Computed values

[r2SCAN] Pb2Lu2O7 (Fd-3m): V/N = 13.4 Å³ per atom
[r2SCAN] VLa2N3 (Immm): V/N = 15.3 Å³ per atom